Simulation summary

DFT-r2SCAN predicts that Rh3FeHf4 in No. 123 has a number of electrons in occupied 5d states per Hf atom of 2.9, a centroid of the occupied Hf 5d PDOS (EF = 0) of -3.02 eV, a number of electrons in occupied 3d states per Fe atom of 6.9, a centroid of the occupied Fe 3d PDOS (EF = 0) of -1.82 eV, a number of electrons in occupied 4d states per Rh atom of 8.3 and a centroid of the occupied Rh 4d PDOS (EF = 0) of -3.45 eV.
r2SCAN with HSE06 band edges predicts that a Li-for-Mg substitution (Li_Mg) in ZnMg3S4 in No. 215 has a luminescence band width at 300 K for capture of an electron by the defect with charge 0 of 0.51 eV.
DFT-r2SCAN gives CeScSe3 in Cmcm a ⟨V_Bader⟩(Ce) of 20.7 Å³, a ⟨V_Bader⟩(Sc) of 10.8 Å³ and a ⟨V_Bader⟩(Se) of 31.1 Å³.
r2SCAN with HSE06 band edges predicts that an O vacancy (V_O) in YAG (Al5Y3O12) in No. 230 (remark: further charges may be stable) has a no-phonon line energy for hole trapping by the defect in charge state +1 of 3.55 eV, a Franck–Condon relaxation energy on hole trapping by the +1 charge state of 1.79 eV, an average phonon energy for hole capture in charge state +1 of 51 meV, a lower bound to the Huang-Rhys S factor for hole capture at a centre in charge state +1 of 34.9, a ΔEb (classical, nonradiative hole capture, q = +1) of 0.43 eV and a photoluminescence peak energy for radiative recombination of a valence-band hole with the defect in charge state +1 of 1.76 eV.